[r2SCAN] BiO2 (space group C2/c) (remark: without LO-TO splitting): ω_max(Γ) = 656 cm⁻¹
[PBEsol] InSc (space group P4/mmm) (remark: without LO-TO splitting): ω_max(Γ) = 205 cm⁻¹
[SevenNet-0 (machine-learned potential)] Cs3TeO4F (space group I4/mcm) (remark: without LO-TO splitting): ω_max(Γ) = 767 cm⁻¹
[MACE-MPA-0 (machine-learned potential)] Al₂Au₃PdCa₂ (space group P3m1) (remark: without LO-TO splitting): ω_max(Γ) = 246 cm⁻¹
[PET-MAD-S 1.6 (machine-learned potential)] In₂AgAsS₂ (space group I4̄m2) (remark: without LO-TO splitting): ω_max(Γ) = 287 cm⁻¹
[SevenNet-0 (machine-learned potential)] TlK₂Cl₃ (space group Immm), +1.5% biaxial strain in the (100) plane, other dimensions held (remark: without LO-TO splitting): ω_max(Γ) = 125 cm⁻¹
[LDA] Ba2PdO4 (space group Cmmm) (remark: without LO-TO splitting): ω_max(Γ) = 503 cm⁻¹
[MACE-MPA-0 (machine-learned potential)] VNaI₃ (space group P6₃/mmc) (remark: not the ground state; without LO-TO splitting): ω_max(Γ) = 231 cm⁻¹
[PBEsol] ordered MgSe₀.₅Te₀.₅ (space group I4̄2d), +1.2% biaxial strain in the (001) plane (remark: without LO-TO splitting): ω_max(Γ) = 294 cm⁻¹
[PET-OMat-S (machine-learned potential)] InPtRhMn (space group F4̄3m) (remark: without LO-TO splitting): ω_max(Γ) = 185 cm⁻¹
[r²SCAN+rVV10] GdRb₃I₄Br₂ (space group C2) (remark: without LO-TO splitting): ω_max(Γ) = 149 cm⁻¹
[HSE06+D3(BJ)] IBr (space group P21/c), at 3 GPa (remark: without LO-TO splitting): ω_max(Γ) = 251 cm⁻¹